Calculated properties

1. rhombohedral Mo₂O₁₁Ta₂ in R3̄m: MPB, on r2SCAN+rVV10 with the gap of HSE06 smallest distance between the centers of two waveguides for 450 nm light 688 nm
2. RaZrO3 in Pm-3m: MPB, on r2SCAN with the gap of HSE06 smallest distance between the centers of two waveguides for 450 nm light 742 nm